Calculated properties

Fe<sub>75</sub>B<sub>18</sub>Co<sub>7</sub> glass
functional: r2SCAN
remark: a learned potential made the glass
mass per unit volume: 7.452 g/cm^3
CN_avg: 12.31
mean nearest-neighbour bond distance: 2.482 angstrom
per-atom formation energy: 0.029 eV/atom